* Cs3OAt (P63/mmc): HSE06 calculated band gap 2.54 eV